{"compound": "MoSnS4", "space_group": "P-6m2", "method": "rev-vdW-DF2", "unit cell volume [Å³]": 121.8, "number of atoms in the cell": 6}